With r2SCAN, we obtain for Y2Ir3Al9 in Cmcm, #63 a calculated energy gap of 0.00 eV.
Calculations on Pb2CdI6 in P-31m, #162 ((0001)-plane biaxial strain: -2.25%) with LDA yield a calculated energy gap of 2.14 eV.